Compound & Space group & Theory & Result \\
\hline
AsMnZn & P4/nmm, no. 129 & DFT-r2SCAN & volume of the conventional unit cell (6 atoms) 98.46 Å³; volume per atom 16.41 Å³ \\
Ga₂NdNi & Cmmm, no. 65 & DFT-r2SCAN & volume of the conventional unit cell (16 atoms) 301.8 Å³ \\
r-BN & R3m, no. 160 & DFT (LDA) & volume of the conventional unit cell (hexagonal axes, Z = 3) 50.97 Å³ \\
C40 NbSi2 & P6222 & DFT-PBE & volume of the conventional unit cell 132.7 Å³; number of atoms in the cell 9; volume per atom 14.74 Å³ \\
As₃GaIn₂ & I-4m2, no. 119 & PBE+D3 & volume of the conventional unit cell (Z = 2) 322.7 Å³ \\
Co₃Cu₃Ni₄ & P3m1, no. 156 & DFT-r2SCAN & volume of the conventional unit cell (Z = 1) 108.3 Å³ \\
ZnHfO3 & R3c & DFT-r2SCAN & volume of the conventional unit cell (hexagonal axes, 30 atoms) 346.2 Å³; volume per atom 11.54 Å³ \\
GeO₃Zn & Amm2, no. 38 & MACE-MPA-0+D3(BJ) (machine-learned potential) & volume of the conventional unit cell 145.5 Å³; number of atoms in the cell 10 \\
ILaO & P4/nmm, no. 129 & r2SCAN+D4 & volume of the conventional unit cell 160.5 Å³; number of atoms in the cell 6 \\
BiSbSe₂Te & P2/m, no. 10 & SevenNet-0+D3(BJ) (machine-learned potential) & volume of the conventional unit cell 288.9 Å³; number of atoms in the cell 10 \\
α-GeTe & R3m, no. 160 & SCAN & volume of the conventional unit cell (hexagonal axes) 158.7 Å³; number of atoms in the cell 6; volume per atom 26.45 Å³ \\
BaPd2InSb & P4/nmm & DFT-r2SCAN & volume of the conventional unit cell 245.0 Å³; number of atoms in the cell 10 \\
Li₄MnS₈Ti₃ & R-3m, no. 166 & DFT-r2SCAN & volume of the conventional unit cell (hexagonal axes) 789.6 Å³; number of formula units Z 3 \\
Cd₂SnTe₃ & Ama2, no. 40 & PET-OMat-S (machine-learned potential) & volume of the conventional unit cell 721.7 Å³; number of atoms in the cell 24 \\
MgMo₂Nb & P2/m, no. 10 & DFT-PBEsol & volume of the conventional unit cell 65.62 Å³; number of atoms in the cell 4; volume per atom 16.40 Å³ \\
MoNbSe₈Ti₂ & Cm, no. 8 & r2SCAN+rVV10 & volume of the conventional unit cell (Z = 2) 526.2 Å³ \\
Ag₄Hg₃Se₉Sn₂ & P1, no. 1 & DFT-r2SCAN & volume of the conventional unit cell (18 atoms) 502.7 Å³; volume per atom 27.93 Å³ \\
TaSbS5 & I4mm & DFT-PBE & volume of the conventional unit cell 526.0 Å³; number of atoms in the cell 14 \\
B₂ReTi₂ & P4/mbm, no. 127 & PET-MAD-S 1.6 (machine-learned potential) & volume of the conventional unit cell 112.1 Å³; number of formula units Z 2; volume per atom 11.21 Å³ \\
Cu₂LiSi & Fm-3m, no. 225 & DFT-PBE & volume of the conventional unit cell 191.2 Å³; number of atoms in the cell 16 \\
CsCl-type CsI & Pm-3m & PET-MAD-S 1.6+D3(BJ) (machine-learned potential) & volume of the conventional unit cell (2 atoms) 94.30 Å³ \\
D022 Al₃V & - & DFT-r2SCAN & volume of the conventional unit cell (Z = 2) 115.5 Å³ \\
CdZnTe2 & P-4m2 & DFT-HSE06 & volume of the conventional unit cell 128.1 Å³; number of atoms in the cell 4 \\
gray As & R-3m & DFT (LDA) & volume of the conventional unit cell (hexagonal axes, 6 atoms) 122.5 Å³ \\
InO₆V₂ & C2/m, no. 12 & DFT-r2SCAN & volume of the conventional unit cell (18 atoms) 205.5 Å³; volume per atom 11.42 Å³ \\
Ag₂Cu₃Zn & Cmmm, no. 65 & MACE-MPA-0 (machine-learned potential) & volume of the conventional unit cell 345.8 Å³; number of formula units Z 4 \\
O₈TiZr₃ & R-3m, no. 166 & DFT-PBEsol & volume of the conventional unit cell (hexagonal axes) 375.1 Å³; number of atoms in the cell 36 \\
PRhSe & Pmn2₁, no. 31 & DFT-r2SCAN & volume of the conventional unit cell 101.8 Å³; number of formula units Z 2 \\
C₅Si₄Ti & I-4, no. 82 & PET-OMAD-S+D3(BJ) (machine-learned potential) & volume of the conventional unit cell 214.0 Å³; number of atoms in the cell 20; volume per atom 10.70 Å³ \\
Al₂Rh & P4/mmm, no. 123 & DFT-r2SCAN & volume of the conventional unit cell (Z = 1) 50.03 Å³ \\
CsGe & C2/c, no. 15 & DFT-r2SCAN & volume of the conventional unit cell 1310 Å³; number of formula units Z 16; volume per atom 40.95 Å³ \\
sulvanite-type Cu₃Te₄V & P-43m, no. 215 & PET-OMAD-S+D3(BJ) (machine-learned potential) & volume of the conventional unit cell (Z = 1) 181.6 Å³ \\